Simulation summary

DFT (r2SCAN) gives monoclinic barium strontium oxide (Ba5SrO6) [C2/m] a magnetic moment of 0.00 μ_B/atom.
r2SCAN+U gives CuV6O15 [Cm] (remark: the magnetic order is undecided) a magnetic moment of 0.05 μ_B/atom.
DFT (r2SCAN) gives monoclinic potassium copper palladium fluoride (K3CuPd2F9) [C2/m] a magnetic moment of 0.00 μ_B/atom.
DFT (r2SCAN) gives Ca2CuZn2P3 [P63/mmc] a magnetic moment of 0.00 μ_B/atom.
DFT (r2SCAN) predicts that monoclinic dysprosium nickel silicide (Dy2NiSi2) [C2/m] (remark: 4f moments left out; the magnetic order is undecided) has a magnetic moment of 0.12 μ_B/atom.
DFT (r2SCAN) predicts that hexagonal intermetallic Sc2RuIn3 [P63/mmc] has a magnetic moment of 0.11 μ_B/atom.
hybrid DFT (HSE06) predicts that CdPo [F-43m] has a magnetic moment of 0.00 μ_B/atom.
r2SCAN+U gives harmunite (CaFe2O4) a magnetic moment of 0.00 μ_B/atom.